- BaIrO3 (space group Pm-3m): DFT-PBEsol M_tot per f.u. 0.00 μB
- Sr(IO3)2 (space group Pa-3): DFT-r2SCAN total magnetic moment per formula unit 0.00 μB